Computed values

With r2SCAN meta-GGA, we obtain for Zn5Ga9Ge5BN20 (space group I-4, #82) a conventional cell volume of 880.0 Å³ and a number of formula units Z of 2. With r2SCAN meta-GGA, we obtain for In2AlO4 (space group Cmcm, #63) a volume of the unit cell of 1540 Å³ and a number of formula units Z of 16. Calculations on EuPdPt (space group Imma, #74) with r2SCAN meta-GGA yield a unit-cell volume (Z = 4) of 232.7 Å³. Calculations on Zn4Hg2SeSTe4 (space group C2) with Stillinger-Weber (force field) yield a volume of the unit cell of 662.0 Å³, a number of atoms in the cell of 24 and a volume per atom of 27.58 Å³. With GGA-PBEsol, we obtain for Ca6Se3S2 (space group C2/m, #12) a unit cell volume (22 atoms) of 570.5 Å³. With r²SCAN+U, we obtain for Rb2Cu2Mo3O12 (space group C2/c, #15) a conventional cell volume (Z = 8) of 2643 Å³ and a volume per atom of 17.39 Å³. With GGA-PBEsol, we obtain for InAl3PSb3 (space group Pmm2, #25) a cell volume of 223.3 Å³, a number of formula units Z of 1 and a volume per atom of 27.91 Å³. Calculations on Cd3SnSF6 (space group P1) with r2SCAN meta-GGA yield a volume of the conventional unit cell (Z = 2) of 353.5 Å³ and a volume per atom of 16.07 Å³. Calculations on LiZnAs (space group P4/nmm) with r²SCAN+rVV10 yield a unit cell volume (6 atoms) of 102.9 Å³ and a volume per atom of 17.15 Å³. With r2SCAN meta-GGA, we obtain for InAl3N3Sb (space group Pm, #6) a unit cell volume (Z = 1) of 133.6 Å³. Calculations on BaSr2Zr2Nb2O12 (space group R3m, #160) with GGA-PBEsol yield a cell volume (hexagonal axes) of 800.4 Å³, a number of atoms in the cell of 57 and a volume per atom of 14.04 Å³. With optB86b-vdW, we obtain for Ti3VSi8 (space group C222, #21) a cell volume of 329.3 Å³ and a number of atoms in the cell of 24. With SevenNet-0 (machine-learned potential), we obtain for YCu3Se3 (space group R-3, #148) a unit cell volume (hexagonal axes, Z = 6) of 841.3 Å³. With PET-OMat-S (machine-learned potential), we obtain for Sr2CoGa2O6 (space group C2/m, #12) a unit-cell volume (Z = 2) of 314.7 Å³. With GGA-PBE, we obtain for P2O3 (space group I213, #199) a unit cell volume of 513.4 Å³, a number of formula units Z of 4 and a volume per atom of 25.67 Å³. Calculations on Y3PtAl3Si2 (space group P-62m) with HSE06 hybrid DFT yield a cell volume V of 173.0 Å³ and a number of formula units Z of 1.